The (100) face of CsSbF₄ [C2] (7.5 Å film) was studied in DFT (PBEsol), where its CBM depth below vacuum equals 2.40 eV.

Within r2SCAN meta-GGA, the (011) face of Li₃AuS₂ [Ibam] (half a plane of Li termination above S, from the bulk band edges) is found to have a CBM depth below vacuum of 2.84 eV.

The (001) face of Sr₂P₆O₁₇ [P2₁] (O termination above PO₃ (out of PO₄), half a plane of P, O (out of PO₄) and Sr, from the bulk band edges) was studied in HSE06 hybrid DFT, where its CBM depth below vacuum equals 1.34 eV.

Within HSE06 hybrid DFT, the (101) face of Ba₃Sb₄ [Fdd2] (Sb termination above Sb and Ba, from the bulk band edges) is found to have a CBM depth below vacuum of 3.05 eV.

The (010) face of MnGa₂F₆ [C2/c] (2 F termination above 2 F, from the bulk band edges) was studied in r²SCAN+U, where its CBM depth below vacuum equals 4.18 eV.

The (100) face of ferroelectric KH₂PO₄ (O termination above HO, from the bulk band edges) was studied in r2SCAN meta-GGA, where its CBM depth below vacuum equals 1.50 eV.

Within HSE06 hybrid DFT, the (145̄0) face of La₃RhO₆ [R3̄] (LaO₂ termination above LaRhO₂, from the bulk band edges) is found to have a CBM depth below vacuum of 1.23 eV.

The (112̄0) face of Rb₃OI [P6₃/mmc] (15.4 Å film) was studied in DFT-LDA, where its CBM depth below vacuum equals 1.61 eV.

The (01-1) surface of Nb2S9 [P-1] (ending in 3 S over S, from the bulk band edges) was studied in r²SCAN+rVV10, where its CBM depth below vacuum equals 3.90 eV.

Within r2SCAN meta-GGA, the (011̄2) face of Cu₂NiMn₃O₈ [R3̄m] (half a plane of Cu termination above 2 O, from the bulk band edges) is found to have a CBM depth below vacuum of 4.58 eV.

The (010) face of ramanite-(Rb) (RbB₅O₆(OH)₄·2H₂O) (H termination above H, from the bulk band edges) was studied in HSE06 hybrid DFT, where its CBM depth below vacuum equals 0.28 eV.

The (101̄1) face of Sr₄PdO₆ [R3̄c] (Sr termination above O, from the bulk band edges) was studied in r2SCAN meta-GGA, where its CBM depth below vacuum equals 2.24 eV.

Within HSE06 hybrid DFT, the (0001) surface of Er2O2Se [P-3m1] (ending in O over Er, from the bulk band edges) (remark: 4f levels left out) is found to have a CBM depth below vacuum of 1.88 eV.

The (21-30) surface of 2H-BaMnO3 [P63/mmc] (ending in O over O, Ba and O, from the bulk band edges) was studied in HSE06 hybrid DFT, where its CBM depth below vacuum equals 2.76 eV.

The (001) face of chalcopyrite MgGeSb₂ (half a plane of Sb termination above MgGe, from the bulk band edges) was studied in HSE06 hybrid DFT, where its CBM depth below vacuum equals 4.01 eV.

Within r2SCAN meta-GGA, the (100) face of Sr₂ScO₃F [P4/nmm] (Sr₂ScO₃F termination above Sr₂ScO₃F, from the bulk band edges) is found to have a CBM depth below vacuum of 0.05 eV.